Computed values

Task: estimate the HSE06 result for the nitrogen-fluorine pair (N(O)–F(i)) in monoclinic zirconia (remark: N_O–F_i can rearrange into a lower defect; F_i can rearrange into a lower defect).
Answer: Eb for N(O) (q = -1) + F(i) (q = -1) -> (N(O)–F(i)) (q = -2) (positive if bound) -0.10 eV